{"compound": "AlTaO4 (aluminum tantalate)", "space_group": "Pnc2, No. 30", "system": "negative charge carriers (e⁻)", "method": "HSE06 + spin-orbit coupling", "peak τ-scaled power factor σS²/τ at room temperature [×10¹⁰ W/(m K² s)]": 17, "peak τ-scaled power factor σS²/τ at 600 K [×10¹⁰ W/(m K² s)]": 21, "peak τ-scaled power factor σS²/τ at 900 K [×10¹⁰ W/(m K² s)]": 21}
{"compound": "YF3 (010) (Pnma)/SrN2O6 (110) (Pa-3)", "method": "r2SCAN+rVV10 with HSE06 band edges", "valence-band edge of YF3 above that of SrN2O6 [eV]": -1.56, "conduction-band edge of YF3 above that of SrN2O6 [eV]": 2.97}
{"compound": "non-crystalline Ga26Te38Se36", "method": "r2SCAN with HSE06's shift", "remark": "a learned potential made the glass", "refractive index at 1550 nm": 3.371}
{"compound": "HfMn3Ga8", "space_group": "P3m1, No. 156", "method": "MS1", "calculated energy gap [eV]": 0.00}
{"compound": "WPt2", "space_group": "Cmcm", "method": "r2SCAN+SOC", "cell volume per atom [Å3/atom]": 15.2}
{"compound": "NiAu5", "space_group": "C2/m", "method": "r2SCAN", "net magnetic moment μ [μB/atom]": 0.00}
{"compound": "Rb3Pb2US6", "space_group": "C2/m", "method": "r2SCAN+rVV10", "magnetization [T]": 0.034}
{"compound": "Sr2Au2Zn", "space_group": "C2/m", "method": "r2SCAN", "E_f [eV per atom]": -0.68}
{"compound": "Hf2Ta2CN3", "space_group": "P4mm, No. 99", "method": "HSE06", "lowest optical phonon frequency at Γ (imaginary shown as negative) [1/cm]": 103.2}
{"compound": "La2Ir4Sn3Sb", "space_group": "P-4m2, No. 115", "method": "r2SCAN", "ρλ along the worst axis [×10⁻¹⁶ Ω m²]": 123}
{"compound": "P21212 Pd7Se4(100) on P63mc AlN(11-20)", "method": "r2SCAN+rVV10", "smallest cross-interface atomic separation [Å]": 2.14}
{"compound": "MnFePtPd", "space_group": "Imm2, No. 44", "method": "optB88-vdW", "electronic density of states near the Fermi level (within about 0.4 eV) [states/eV per atom]": 1.199, "largest local magnetic moment (spin contribution) [Bohr magnetons]": 3.303}
{"compound": "Tl2HfBr6", "space_group": "C2/m", "method": "LDA", "remark": "doubtful: it includes the strain energy of another functional's geometry", "E_f [eV per atom]": -1.54}
{"compound": "Mg2GeS4", "space_group": "Pnma", "system": "holes", "method": "HSE06 + spin-orbit coupling", "thermoelectric power (TEP) at 600 K with doping of 1e+18 per cubic centimetre [μV K⁻¹]": 723, "thermoelectric power (TEP) at 600 K with doping of 1e+19 per cubic centimetre [μV K⁻¹]": 525, "thermoelectric power (TEP) at 600 K with doping of 1e+20 per cubic centimetre [μV K⁻¹]": 330, "thermoelectric power (TEP) at 600 K with doping of 1e+21 per cubic centimetre [μV K⁻¹]": 152}
{"compound": "double perovskite Sr2InNbO6", "space_group": "P21/c, No. 14", "system": "O vacancy, site 4e at 0.26 0.73 0.46, in the growth that favours it most", "method": "r2SCAN with HSE06 band edges", "defect formation energy with E_F halfway between the VBM and CBM [eV]": 0.72}
{"compound": "Lu3Sc", "space_group": "P63/mmc, No. 194", "method": "PBEsol", "mass density [g cm⁻³]": 8.92, "formation energy with respect to competing phases [meV per atom]": 8, "total density of states (TDOS) at E_F [per eV per atom]": 1.72}